We ran r2SCAN+rVV10 on trigonal CaEu2Po3 (P-3m1, trigonal) and found that its formation energy relative to the convex hull is 4 meV per atom, its E_coh is 4.05 eV/atom, its density of states at the Fermi energy is 0.07 per eV per atom, its unrenormalised electronic heat capacity coefficient is 1.08 mJ/(mol K²), its density ρ is 7.42 g/cm^3 and its formation energy with SOC is -1.549 eV/atom. When monoclinic NaRuO2 (C2/m, monoclinic) is calculated with r²SCAN, the formation energy relative to the convex hull is 62 meV per atom, the E_coh is 4.57 eV/atom, the density of states at the Fermi energy is 0.11 per eV per atom, the unrenormalised electronic heat capacity coefficient is 1.04 mJ/(mol K²) and the density ρ is 6.02 g/cm^3. We ran r²SCAN on La4Zn5Ge6 (Cmc21) and found that its formation energy relative to the convex hull is 9 meV per atom, its E_coh is 3.76 eV/atom, its density of states at the Fermi energy is 0.10 per eV per atom, its unrenormalised electronic heat capacity coefficient is 3.5 mJ/(mol K²) and its density ρ is 6.54 g/cm^3. We ran r²SCAN on tetragonal Sr2Y2Sn2S (I4/mmm, tetragonal) and found that its formation energy relative to the convex hull is 87 meV per atom, its E_coh is 4.28 eV/atom, its density of states at the Fermi energy is 0.18 per eV per atom, its unrenormalised electronic heat capacity coefficient is 2.94 mJ/(mol K²), its density ρ is 4.51 g/cm^3 and its formation energy with SOC is -1.235 eV/atom. When MgAu5As (P4/mmm) is calculated with r²SCAN, the formation energy relative to the convex hull is 115 meV per atom, the E_coh is 3.23 eV/atom, the density of states at the Fermi energy is 0.32 per eV per atom, the unrenormalised electronic heat capacity coefficient is 5.25 mJ/(mol K²), the density ρ is 13.84 g/cm^3 and the formation energy with SOC is -0.136 eV/atom. When tetragonal ZrPd12Bi3 (P4/mmm, tetragonal) is calculated with r²SCAN, the formation energy relative to the convex hull is 25 meV per atom, the E_coh is 4.23 eV/atom, the density of states at the Fermi energy is 0.71 per eV per atom, the unrenormalised electronic heat capacity coefficient is 26.7 mJ/(mol K²), the density ρ is 12.22 g/cm^3 and the formation energy with SOC is -0.333 eV/atom. When orthorhombic MgAg3ZnAl (Cmcm, orthorhombic) is calculated with r²SCAN, the formation energy relative to the convex hull is 33 meV per atom, the E_coh is 2.65 eV/atom, the density of states at the Fermi energy is 0.26 per eV per atom, the unrenormalised electronic heat capacity coefficient is 3.60 mJ/(mol K²) and the density ρ is 7.36 g/cm^3. We ran r²SCAN on Sr8Au3In4N5 (Immm) and found that its formation energy relative to the convex hull is 69 meV per atom, its E_coh is 3.55 eV/atom, its density of states at the Fermi energy is 0.15 per eV per atom, its unrenormalised electronic heat capacity coefficient is 7.2 mJ/(mol K²), its density ρ is 6.37 g/cm^3 and its formation energy with SOC is -0.644 eV/atom. When Sc8NiIn3 (P63mc) is calculated with r²SCAN, the formation energy relative to the convex hull is 0.0 meV per atom, the E_coh is 4.13 eV/atom, the density of states at the Fermi energy is 0.52 per eV per atom, the unrenormalised electronic heat capacity coefficient is 14.8 mJ/(mol K²) and the density ρ is 4.79 g/cm^3. When hexagonal MoFeGa (P-62m, hexagonal) is calculated with r²SCAN, the formation energy relative to the convex hull is 186 meV per atom, the E_coh is 4.35 eV/atom, the density of states at the Fermi energy is 0.44 per eV per atom, the unrenormalised electronic heat capacity coefficient is 3.12 mJ/(mol K²) and the density ρ is 8.97 g/cm^3. When NiRh (C2) is calculated with r²SCAN, the formation energy relative to the convex hull is 27 meV per atom, the E_coh is 5.02 eV/atom, the density of states at the Fermi energy is 1.04 per eV per atom, the unrenormalised electronic heat capacity coefficient is 4.90 mJ/(mol K²) and the density ρ is 10.81 g/cm^3. When orthorhombic TiNbMo (Fmm2, orthorhombic) is calculated with r²SCAN, the formation energy relative to the convex hull is 70 meV per atom, the E_coh is 5.61 eV/atom, the density of states at the Fermi energy is 1.19 per eV per atom, the unrenormalised electronic heat capacity coefficient is 8.37 mJ/(mol K²) and the density ρ is 7.83 g/cm^3.